formula, space group, system, theory, remark, result
Cu6BiO8, Fm-3m, "neutral Cu vacancy, 30-atom cell", HSE12s, -, DOS near E_F (about ±0.4 eV) 0.418 states/eV per atom
BaGeSiS4, P2_1/m, aluminum dopant on a silicon site (AlSi), HSE06, further charges may be stable, (-/+) defect level above the top of the valence band 0.80 eV; (-/+) defect level below the bottom of the conduction band 2.60 eV